- lithium hexafluoroarsenate(V) in R-3, No. 148, H interstitial defect: r²SCAN with HSE06 band edges (0/+) CTL above the VBM 5.59 eV, (0/+) CTL below the CBM 2.79 eV, (-/0) CTL above the VBM 6.03 eV, (-/0) CTL below the CBM 2.35 eV